Computed values

compound & symmetry & theory & result \\
\hline
Rb2TiBr5Cl & I4mm & r2SCAN + SOC & energy separation of the spin-split valence bands 0.00 meV; conduction-band spin splitting 0.00 meV \\
monoclinic Cu$_3$NaO$_2$ & P2, No. 3 & DFT-PBEsol & average volume per atom 14 Å^3/atom \\
rhombohedral BeLiP & R$\bar{3}$m, No. 166 & PET-OMAD-S+D3(BJ) (machine-learned potential) & arithmetic mean of the Voigt and Reuss shear moduli 60.61 GPa; Hill Young's modulus E$_H$ 143.3 GPa; elastic tensor component C$_{11}$ 176.5 GPa; elastic tensor component C$_{12}$ 36.09 GPa; elastic tensor component C$_{13}$ 28.56 GPa; elastic tensor component C$_{33}$ 142.3 GPa \\
orthorhombic InRu$_2$Mg$_2$ & Cmmm, No. 65 & DFT (r2SCAN) & magnitude of C$_Q$(Ru) 38.2 MHz; highest Ru NQR frequency 10.4 MHz; V$_{zz}$ at the In nucleus 26.7 ×10²¹ V/m²; electric field gradient asymmetry η at the indium nucleus 0.78; magnitude of C$_Q$(In) 499 MHz; highest In NQR frequency 78.9 MHz \\